Simulation summary

delta-Al(OH)₃ was studied in r2SCAN, where its occupation n_3p per Al atom equals 0.7, its aluminum 3p band centre (filled states only, valence band top at zero) equals -3.78 eV, its occupation n_2p per O atom equals 5.1, its oxygen 2p band centre (filled states only, valence band top at zero) equals -2.73 eV, its occupation n_1s per H atom equals 0.3 and its hydrogen 1s band centre (filled states only, valence band top at zero) equals -5.33 eV.

Within r2SCAN, a neutral Ba vacancy in trigonal Ba₅Ta₄O₁₅ (P3̄m1, no. 164) (site 2d at 1/3 2/3 0.21, Ba-rich) is found to have a net moment change of 0.0 Bohr magnetons.

the rock salt ZrAs(1 1 0) surface (top layer ZrAs, then ZrAs) was studied in r2SCAN, where its outward shift δz of outer Zr atoms with respect to mid-slab equals -0.29 Å and its outward shift δz of outer As atoms with respect to mid-slab equals 0.16 Å.

hexagonal Nb₃Te₄ (P6₃/m, no. 176) was studied in r²SCAN+DMFT at 600 K with a fixed double counting, where its magnetic-ion contribution to the states at the poorer edge of the DMFT gap (0 if there is no gap or a wide band sets it) equals 0.00 %.

A C atom occupying a P lattice site in monoclinic AgGeSiP₃ (Cm, no. 8) (site 2a at 0.82 0 0.58, in the growth that favours it most) was studied in r²SCAN with HSE06 band edges, where its energy of formation for net charge 0 with the electron chemical potential at the VBM equals 1.74 eV and its energy of formation for net charge -1 with the electron chemical potential at the VBM equals 1.79 eV.

rhombohedral ordered Ga₀.₄Al₀.₆As (R3m, no. 160) was studied in r2SCAN, where its wavenumber of the lowest-lying optical phonon at the Brillouin zone centre (negative if imaginary) equals 50.63 1/cm, its average lattice thermal conductivity at room temperature equals 39.85 W/(m K), its κL perpendicular to c at room temperature equals 46.41 W/(m K) and its mean κ_lat of the monoisotopic crystal at room temperature equals 40.33 W/(m K).

Within r²SCAN+rVV10, hexagonal strontium(0001)/fcc thorium(111) is found to have an interface separation energy of 1.21 J/m², a d_min (film–substrate) of 3.56 Å and an interfacial contact potential of -0.76 eV.

Within r2SCAN, Ca2NiIrSn2 (Ibam) is found to have a Vzz at the Ca nucleus of -0.81 ×10²¹ V/m², a η of the EFG at Ca of 0.61, a Ca NQCC (absolute value) of 0.796 MHz, a highest nuclear quadrupole resonance frequency of calcium of 0.164 MHz and a Vzz at the Ni nucleus of 3.26 ×10²¹ V/m².

Within DD-RSH-CAM, a Zn antisite on the Sr site in double perovskite Sr₂ZnWO₆ (P2₁/c, no. 14) (remark: The perfect crystal gains by a distortion that a defect or a carrier set off in another calculation, so it is probably unstable at 0 K, and these numbers are for the undistorted form) is found to have a transition level ε(2+/0) measured from the VBM of 1.60 eV and a transition level ε(2+/0) measured down from the CBM of 4.24 eV.

orthorhombic CmPoCl (Pnma, no. 62) was studied in r²SCAN+rVV10, where its energy above the convex hull equals 16 meV/atom, its atomization energy per atom equals 4.48 eV atom⁻¹, its theoretical density equals 9.88 g/cc, its total magnetization equals 0.00 μB per formula unit and its ΔEf with SOC equals -1.758 eV atom⁻¹.

Within HSE06, Si vacancy in 3C-SiC (F-43m) is found to have a ZPL (h⁺ capture at q = +1) of 1.39 eV, a Franck–Condon shift for hole capture at charge +1 of 0.37 eV, a vertical emission energy for radiative hole capture by the +1 state of 1.02 eV and a spectral width of the emission at room temperature (h⁺ capture, initial q = +1) of 0.43 eV.

Within r2SCAN, tetragonal LaScO₃ (I4/mcm, no. 140) is found to have an average net Bader charge per La atom of 2.13 e, an average net Bader charge per Sc atom of 2.06 e and an average net Bader charge per O atom of -1.40 e.